Calculated properties

Ba₂Au₅Ga₄ (space group Fmmm, No. 69) by r2SCAN meta-GGA => unit cell volume (Z = 4) 1023 Å³
SbAsP₂ (space group Cm, No. 8) by r2SCAN+D3(BJ) => unit cell volume 605.4 Å³, number of atoms in the cell 24
PtPdSi4 (space group R-3m) by r2SCAN meta-GGA => unit cell volume (hexagonal axes, Z = 3) 287.9 Å³, volume per atom 15.99 Å³
MgMnTi₂O₆ (space group R3, No. 146) by HSE06 hybrid DFT => unit cell volume (hexagonal axes) 314.7 Å³, number of formula units Z 3
IrCo₃GeSi₃ (space group R3, No. 146) by SevenNet-0 (machine-learned potential) => unit cell volume (hexagonal axes, Z = 3) 288.4 Å³, volume per atom 12.02 Å³
Au₂SnBi₂ (space group P2₁/m, No. 11) by PET-OMAD-S (machine-learned potential) => unit cell volume (10 atoms) 256.9 Å³
ordered Sc₀.₇₅In₀.₂₅N (space group Pm3̄m, No. 221) by DFT (PBE) => unit cell volume 95.55 Å³, number of atoms in the cell 8, volume per atom 11.94 Å³
CsCl-type TlI (space group Pm3̄m, No. 221) by DFT-LDA => unit cell volume (2 atoms) 66.89 Å³
Li₂MgCl₄ (space group Cmmm, No. 65) by HSE06 hybrid DFT => unit cell volume 275.3 Å³, number of atoms in the cell 14
BeCdPb₂Bi₄ (space group I4̄, No. 82) by PET-OMat-S (machine-learned potential) => unit cell volume (Z = 2) 592.4 Å³
RbNaTiO₃ (space group C2/c, No. 15) by r2SCAN meta-GGA => unit cell volume 356.9 Å³, number of formula units Z 4
orthoferrite TmFeO₃ by r2SCAN+U => unit cell volume 219.2 Å³, number of atoms in the cell 20
ordered CdS₀.₇₅Se₀.₂₅ (space group Pm, No. 6) by PET-OMat-S (machine-learned potential) => unit cell volume (8 atoms) 216.5 Å³
KHBr₄ (space group Cm, No. 8) by r2SCAN meta-GGA => unit cell volume 361.0 Å³, number of formula units Z 2
Sr2PdAuIn4 (space group Amm2) by r2SCAN+rVV10 => unit cell volume 395.4 Å³, number of formula units Z 2, volume per atom 24.71 Å³
Rb₄ZnO₃ (space group Cc, No. 9) by DFT (PBE) => unit cell volume (32 atoms) 786.2 Å³, volume per atom 24.57 Å³